Simulation summary

compound, space group, system, method, remark, result
chromium niobium nitride (CrNbN), "P4/nmm, tetragonal", -, DFT (r2SCAN), -, absolute value of eQV_zz/h at the niobium nucleus 43.4 MHz; highest nuclear quadrupole resonance frequency of niobium 7.23 MHz; electric field gradient Vzz at N 1.12 ×10²¹ V/m²; (Vxx − Vyy)/Vzz at the N site 0.00; absolute value of eQV_zz/h at the nitrogen nucleus 0.556 MHz; highest nuclear quadrupole resonance frequency of nitrogen 0.417 MHz
potassium iron selenide (K₃Fe₂Se₄), "Pnma, orthorhombic", -, r²SCAN+rVV10, -, nearest-neighbour bond length d(Fe–Se) 2.41 Å; nearest-neighbour bond length d(K–Se) 3.19 Å
C₁₂H₁₂CdI₂N₂, "C2/c, monoclinic", -, r²SCAN+rVV10, -, electric field gradient Vzz at I 20.7 ×10²¹ V/m²; (Vxx − Vyy)/Vzz at the I site 0.59; absolute value of eQV_zz/h at the iodine nucleus 345 MHz; highest nuclear quadrupole resonance frequency of iodine 97.6 MHz
Al1 B1 C1, "P6̄m2, hexagonal", -, DFT (r2SCAN), -, electric field gradient Vzz at Al 1.34 ×10²¹ V/m²; (Vxx − Vyy)/Vzz at the Al site 0.00; absolute value of eQV_zz/h at the aluminum nucleus 4.73 MHz; highest nuclear quadrupole resonance frequency of aluminum 1.42 MHz; electric field gradient Vzz at B 3.41 ×10²¹ V/m²; (Vxx − Vyy)/Vzz at the B site 0.00
Na3Cd2AsO6, C2/m, "V on Cd's site, in the growth that favours it most", r²SCAN with HSE06 band edges, -, formation energy (EF = Eg/2) 0.55 eV
La-Y-Pt-Pd compound LaYPtPd, "F4̄3m, cubic", -, PET-OMat-S (machine-learned potential), -, formation energy -0.95 eV per atom
Li1 O5 Te1 V1, "P2₁2₁2₁, orthorhombic", -, DFT (r2SCAN), -, K0 40 GPa
rubidium cadmium zinc oxide (Rb₂CdZn₂O₄), "C2/m, monoclinic", -, r²SCAN shifted to the HSE06 gap, -, theoretical absorption onset relative to the band gap 0.63 eV; direct optical absorption onset E_onset at 10 μm⁻¹ 3.93 eV; absorption coefficient at 589 nm from direct transitions 0.00 per μm; ideal solar cell efficiency for a 0.5 μm thick absorber with direct absorption only 2.9 %
amorphous 57.8HfO₂·26.6SiO₂·8.1Lu₂O₃·7.5Al₂O₃, -, -, r²SCAN+rVV10, a learned potential made the glass, specific heat capacity in the harmonic approximation at 500 K 0.401 kJ/(kg K); specific heat capacity in the harmonic approximation at 600 K 0.418 kJ/(kg K)
double perovskite Ba₂YSbO₆, -, manganese dopant on an antimony site, r²SCAN with HSE06 band edges, -, "zero-phonon line for hole capture in charge state -2 3.97 eV; relaxation energy for hole capture in charge state -2 1.12 eV; average vibrational quantum for hole capture by a center of charge -2 67 meV; lower bound on the HR factor for hole capture at charge -2 16.7; ΔEb (classical, nonradiative hole capture, q = -2) 1.81 eV; photoluminescence peak energy for radiative recombination of a valence-band hole with the defect in charge state -2 2.85 eV"
ordered Mg₀.₅Zn₀.₅Se, "I4̄2d, tetragonal", "zinc-on-selenium antisite defect, under the most favorable growth conditions for the defect", r²SCAN+rVV10 with HSE06 band edges, further charges may be stable, defect formation energy at the valence band maximum (q = +4) -0.36 eV; defect formation energy at the valence band maximum (q = +3) -0.13 eV; defect formation energy at the valence band maximum (q = +2) -0.09 eV; defect formation energy at the valence band maximum (q = +1) 1.46 eV; defect formation energy at the valence band maximum (q = 0) 3.18 eV; defect formation energy at the valence band maximum (q = -1) 6.01 eV
Ag1 B1 C4 N3 P1, "R3m, rhombohedral", "+2.4% uniaxial deformation along [112̄0], cell otherwise fixed", hybrid DFT (HSE06), -, average electron effective mass 3.35 m₀
H1 K1 S1 Zn1, "R3̄m, rhombohedral", -, DFT (r2SCAN), -, lowest zone-center optical phonon frequency (negative if imaginary) 61.44 cm⁻¹; mean electronic dielectric constant ε∞ 3.917; long-wavelength refractive index n∞ averaged over polarisation directions 1.979; birefringence n∥ − n⊥ relative to the optic axis -0.183
tricalcium dinitride (011̄2) surface, "R3̄c, rhombohedral", "Ca termination above N, from the bulk band edges", hybrid DFT (HSE06), -, surface electron affinity 1.69 eV
Pd8SbP2, C2/m, -, DFT-PBEsol, -, lowest zone-center optical phonon frequency (negative if imaginary) 49.51 cm⁻¹
ordered In₀.₂₅Ga₁.₇₅O₃ (100) surface, "P1̄, triclinic", "O termination above Ga, O and Ga", DFT (r2SCAN), -, filled surface-state level above Ev 0.88 eV; isotropic surface stress f (tensile positive) -1.5 N/m
Se1 Te1 Ti1, "P6₃mc, hexagonal", -, r²SCAN+rVV10, -, lowest zone-center optical phonon frequency (negative if imaginary) 16.16 cm⁻¹
lutetium tungsten oxide (LuWO₄), "P2/c, monoclinic", "biaxial ε∥ = +2.4%, (010) plane", DFT (r2SCAN), -, lowest zone-center optical phonon frequency (negative if imaginary) 84.63 cm⁻¹
Sc-Pd-Zn compound Sc₁₁Pd₄Zn₉, "Cmmm, orthorhombic", -, DFT (r2SCAN), -, ρλ product along the least favorable axis 27.3 ×10⁻¹⁶ Ω m²
Fe2 Ge2 N1 Sr2, "C2/m, monoclinic", -, "r²SCAN+DMFT at 600 K with a fixed double counting, paramagnetic", -, "DMFT gap in the paramagnetic phase 0.0 eV; largest instantaneous local magnetic moment along one axis from DMFT 1.97 μ_B; max. long-lived local moment mz (DMFT, PM phase) 0.55 μ_B"
Rh-Zn-Ga-Sn compound Rh₄Zn₂GaSn, "P4/mmm, tetragonal", -, DFT (r2SCAN), -, K0 200 GPa
Fe2 Nd2 O3 Se2, "I4/mmm, tetragonal", -, hybrid DFT (HSE06), 4f levels left out, "theoretical smallest direct band-gap energy Eg,dir 3.00 eV"
Co1 O2 Se2 Sr2 Zn1, "P3m1, trigonal", -, CHGNet 0.3.0+D3(BJ) (machine-learned potential), not the ground state; without LO-TO splitting, ω_max(Γ) 546 cm⁻¹
Nb-W-Fe compound NbW₃Fe₈, "P3m1, trigonal", -, DFT (r2SCAN), -, ωp 2.63 eV; Fermi velocity vF (rms) 2.53 ×10⁵ m/s; resistivity–mean free path product (ρλ) 19.1 ×10⁻¹⁶ Ω m²; smallest principal plasma frequency 2.40 eV; largest principal plasma frequency 2.74 eV; ρ0λ along the best axis 18.4 ×10⁻¹⁶ Ω m²
Y-Ag-Au-Al compound Y₂Ag₃AuAl₄, "P4̄m2, tetragonal", -, DFT (r2SCAN), -, bare Drude plasma energy 5.53 eV; lowest unscreened intraband plasma energy over electric-field directions 5.02 eV; lowest plasmon energy ħω_pl 11.89 eV; plasmonic quality factor −ε1/ε2 at 633 nm 0.71; opaque-surface solar absorptance α_sol 36 %; light transmittance τv of a 10 nm layer 43 %
ordered LiCd₀.₅Zn₀.₅P, "R3m, rhombohedral", -, DFT (r2SCAN), -, me* (DOS) 0.15 m₀; CB effective density of states at 300 K 1.5e+18 cm^-3; CB1–CB2 separation 0.86 eV; hole effective mass 0.42 m₀; DOS effective mass m*_DOS (holes) 1.1 m₀; effective density of states for holes at T = 300 K 2.9e+19 cm^-3
arsenopyrite-type RuSbTe, "P2₁/c, monoclinic", "selenium dopant on a tellurium site, under the most favorable growth conditions for the defect", r²SCAN with HSE06 band edges, -, formation energy (EF = Eg/2) 0.20 eV
titanium tantalum germanide (TiTa₂Ge₆), "C222, orthorhombic", -, DFT (r2SCAN), -, closest Ge–Ge contact distance 2.64 Å; nearest-neighbour bond length d(Ti–Ge) 2.65 Å; nearest-neighbour bond length d(Ta–Ge) 2.68 Å
Sc3Zn4Si2, P-62m, -, AM05, -, cell volume per atom 16.1 Å³ per atom
Al3 As2 P1, "Cmc2₁, orthorhombic", -, DFT-PBEsol, doubtful, average electron effective mass 0.31 m₀
BaZnSn, P-6m2, -, DFT (r2SCAN), -, absolute value of eQV_zz/h at the zinc nucleus 27.2 MHz; highest nuclear quadrupole resonance frequency of zinc 8.15 MHz; electric field gradient Vzz at Sn -4.83 ×10²¹ V/m²; (Vxx − Vyy)/Vzz at the Sn site 0.00
CoPt3, C2/m, -, DFT (r2SCAN), -, ωp 5.86 eV; Fermi velocity vF (rms) 4.42 ×10⁵ m/s; resistivity–mean free path product (ρλ) 7.28 ×10⁻¹⁶ Ω m²; smallest principal plasma frequency 4.78 eV; largest principal plasma frequency 7.08 eV; ρ0λ along the best axis 5.14 ×10⁻¹⁶ Ω m²